Computed values

Au4GaSr (space group Cmcm, #63) by r2SCAN meta-GGA => hull distance 93 meV/atom, atomisation energy per atom 3.50 eV/atom, Fermi-level density of states 0.31 per eV per atom, γ_band 4.38 mJ/(mol K²), mass density 12.66 g/cm3, formation energy with SOC -0.436 eV/atom